Computed values

r2SCAN+rVV10 predicts that AgBr2Cs (P4/nmm) has an isochoric heat capacity CV at T = 50 K of 69.6 J/(mol K), an isochoric heat capacity CV at T = 100 K of 89.2 J/(mol K), an isochoric heat capacity CV at T = 200 K of 96.8 J/(mol K), an isochoric heat capacity CV at T = 298 K of 98.4 J/(mol K), an isochoric heat capacity CV at T = 600 K of 99.6 J/(mol K) and an isochoric heat capacity CV at T = 1000 K of 99.6 J/(mol K).
r2SCAN gives KNO2 (Cm) a S_vib(50 K) of 19.2 J/(mol K), a S_vib(100 K) of 51.2 J/(mol K), a S_vib(200 K) of 96.4 J/(mol K), a S_vib(298 K) of 125.6 J/(mol K), a S_vib(600 K) of 183.2 J/(mol K) and a S_vib(1000 K) of 230.0 J/(mol K). When KNO2 (rhombic) is measured, the standard entropy is 36.35 cal/(mol K) (298 K).
r2SCAN+rVV10 gives Bi2CZr2 (R-3m) an energy above the convex hull of 9 meV/atom, a cohesive energy Ec of 5.63 eV atom⁻¹, a D(EF) of 0.32 per eV per atom, a bare electronic specific heat coefficient γ of 3.80 mJ/(mol K²), a theoretical density of 8.98 g/cm3 and a formation energy per atom including spin-orbit coupling of -0.668 eV atom⁻¹.
PBEsol predicts that PRhTe (P213) has a lowest Γ-point phonon frequency excluding acoustic modes (imaginary reported as negative) of 109.6 1/cm, a mean coefficient of linear thermal expansion at room temperature of 6.489 ppm/°C, an average Grüneisen parameter at room temperature of 1.438, a constant-pressure heat capacity (Cp) at room temperature of 67.71 J/(mol K), a standard entropy at 298.15 K of 79.68 J/(mol K) and a signed birefringence (nε − nω) of 0.000.
r2SCAN predicts that Sr4Ag9In13 (P-6m2) has an energy above the convex hull of 21 meV/atom, a cohesive energy Ec of 2.78 eV atom⁻¹, a D(EF) of 0.42 per eV per atom, a bare electronic specific heat coefficient γ of 25.7 mJ/(mol K²) and a theoretical density of 7.30 g/cm3.
PBEsol+DMFT gives CoInRe (I4mm) a Sommerfeld coefficient γ of 11.043 mJ/(mol K²).
r2SCAN predicts that AuIr2Zn3 (Cmmm) has an energy above the convex hull of 0.0 meV/atom, a cohesive energy Ec of 3.93 eV atom⁻¹, a D(EF) of 0.18 per eV per atom, a bare electronic specific heat coefficient γ of 2.58 mJ/(mol K²), a theoretical density of 15.29 g/cm3 and a formation energy per atom including spin-orbit coupling of -0.234 eV atom⁻¹.
r2SCAN gives Pt6Cu5Al (Cmmm) an energy above the convex hull of 4 meV/atom, a cohesive energy Ec of 5.14 eV atom⁻¹, a D(EF) of 0.40 per eV per atom, a bare electronic specific heat coefficient γ of 11.4 mJ/(mol K²), a theoretical density of 15.48 g/cm3 and a formation energy per atom including spin-orbit coupling of -0.356 eV atom⁻¹.
r2SCAN predicts that PdPt2Y2 (P4/mbm) has an energy above the convex hull of 76 meV/atom, a cohesive energy Ec of 5.87 eV atom⁻¹, a D(EF) of 0.42 per eV per atom, a bare electronic specific heat coefficient γ of 5.00 mJ/(mol K²), a theoretical density of 10.78 g/cm3 and a formation energy per atom including spin-orbit coupling of -1.091 eV atom⁻¹.
PBEsol+DMFT predicts that A15 Mo3Sn (Pm-3n) (+1.6% biaxial strain in the (110) plane, other dimensions held) has a Sommerfeld coefficient γ of 6.796 mJ/(mol K²).
r2SCAN gives cubic antiperovskite CuNNi3 an energy above the convex hull of 0.0 meV/atom, a cohesive energy Ec of 4.55 eV atom⁻¹, a D(EF) of 0.65 per eV per atom, a bare electronic specific heat coefficient γ of 7.60 mJ/(mol K²) and a theoretical density of 8.30 g/cm3.
r2SCAN predicts that CLaRu2Si (Cmcm) has an energy above the convex hull of 0.0 meV/atom, a cohesive energy Ec of 6.37 eV atom⁻¹, a D(EF) of 0.52 per eV per atom, a bare electronic specific heat coefficient γ of 6.15 mJ/(mol K²) and a theoretical density of 7.88 g/cm3.